Calculated properties

| Compound | Space group | Functional | Cell volume V (Z = 1) [Å³] |
|---|---|---|---|
| trigonal Sc₂HfC₂ | P3̄m1, trigonal | DFT-r2SCAN | 78.35 |